formula	symmetry	case	method	remark	result
AgMnScCl6	P-31c	-	r²SCAN+U	-	T_CW -3.5 K
La2AgSb	P4/mmm	-	r²SCAN+rVV10	-	ε_1 at 633 nm 1.2; imaginary permittivity ε″ at 633 nm 12
LiScCl4	P2/m	-	r²SCAN+rVV10	-	calculated band gap E_g 3.5 eV
Fe4Ni5	I4/mmm	-	MS0	-	electronic DOS in a window of about ±0.2 eV centered on the Fermi energy 0.653 states/eV per atom; spin polarisation in the vicinity of the Fermi level -56.30 %; maximum local spin moment 2.898 μ_B
AgZn2AlS4	I-42m	N atom occupying a S lattice site (N_S)	HSE06 hybrid DFT	further charges may be stable	E(+/0) - E_VBM 0.42 eV; E_CBM - E(+/0) 2.67 eV; E(0/-) - E_VBM 0.66 eV; E_CBM - E(0/-) 2.43 eV
NiSb(PO4)2	P2_1/m	121Sb Mössbauer effect	r2SCAN meta-GGA	-	Sb isomer shift relative to InSb -2.87 mm/s; Mössbauer quadrupole coupling of antimony 2.08 mm/s; electric field gradient (EFG) V_zz at antimony nuclei -4.74 ×10²¹ V/m²; Sb quadrupolar asymmetry parameter η_Q 0.08
CdSnSBr2	Cmcm	-	r²SCAN+rVV10	-	electric field gradient (EFG) V_zz at cadmium nuclei -10.1 ×10²¹ V/m²; Cd quadrupolar asymmetry parameter η_Q 0.03; electric field gradient (EFG) V_zz at tin nuclei 16.1 ×10²¹ V/m²; Sn quadrupolar asymmetry parameter η_Q 0.60; electric field gradient (EFG) V_zz at sulfur nuclei 1.28 ×10²¹ V/m²; S quadrupolar asymmetry parameter η_Q 0.35
GeSiS3	P2_1/c	Ga atom occupying a Ge lattice site (Ga_Ge)	r²SCAN+rVV10 with HSE06 band edges	-	FWHM at 300 K of the luminescence from electron capture by a centre of charge 0 0.50 eV
SrMg6Si2	P4/mmm	-	r2SCAN meta-GGA	-	modulus of elasticity in shear 35 GPa; modulus of elasticity in tension 83 GPa
Sr2CoScAsO3	P4/nmm	-	r2SCAN meta-GGA	has imaginary modes	wavenumber of the most imaginary phonon mode -44 cm⁻¹; maximum phonon wavenumber 734 cm⁻¹
Tb2GeB2O8	Pbcn	-	r²SCAN shifted to the HSE06 gap	-	refractive index at 589 nm for light polarized along a 1.87; refractive index for 589 nm light polarised parallel to the b-axis 1.83; n_c(589 nm) 1.83
Ni7GaP2	I4/mmm	-	r2SCAN meta-GGA	-	product of resistivity and electron mean free path along the least favourable axis 17.6 ×10⁻¹⁶ Ω m²
Cu2GaAlTe4(101) surface	I-42m	Ga-terminated, with Te beneath, from the bulk band edges	HSE06 hybrid DFT	-	E_vac − E_VBM 5.2 eV
CaSbCl6	C2/m	-	HSE06 hybrid DFT	-	calculated lowest direct bandgap 0.96 eV
Mg4IrPtGe2	P-6m2	-	r2SCAN meta-GGA	-	calculated band gap E_g 0.0 eV
CdSe	Fm-3m	+1.2% biaxial strain in the (110) plane	vdW-DF-cx	-	frequency of the lowest Γ-point optical mode (negative values denote imaginary frequencies) 79.13 cm⁻¹
Sc2Ru12P7	P-6	-	r2SCAN meta-GGA	-	elastic tensor component C11 383 GPa; elastic tensor component C12 229 GPa; elastic tensor component C13 163 GPa; elastic tensor component C33 339 GPa; elastic tensor component C44 137 GPa
MgHgZnTe3	Cm	-	DFT (PBEsol)	without LO-TO splitting	maximum zone-center phonon frequency (no LO-TO splitting) 254 cm⁻¹
Sr2TaN3	C2/c	Ta vacancy	r²SCAN with HSE06 band edges	-	E(4-/5-) - E_VBM 2.83 eV; E_CBM - E(4-/5-) 0.69 eV
Ca2LaRhPt2Pb3	Amm2	-	r2SCAN meta-GGA	-	imaginary part of the interband dielectric function at 3 eV 14; imaginary part of the interband dielectric function at 5 eV 8.1
Zn3BeSe4	P-43m	-	HSE06 with spin-orbit coupling	-	offset of the lowest direct bandgap above the fundamental bandgap (HSE06 hybrid functional with spin–orbit interaction) 0.00 eV; SOC-induced band gap narrowing (HSE06) 0.14 eV
Au3Cu7	P-1	-	r2SCAN meta-GGA	-	electronic DOS in a window of about ±0.4 eV centered on the Fermi energy 0.277 states/eV per atom
Co2Zn	I4/mmm	-	r2SCAN meta-GGA	-	magnetic moment 1.2 μB per atom
Ba2MgAu	Amm2	-	OFR2	-	formation energy from the elements -0.4 eV per atom